First-principles data

Calculations on tetragonal LuTe (space group P4/nmm) with DFT-LDA yield a volume of the conventional unit cell (4 atoms) of 100.6 Å³.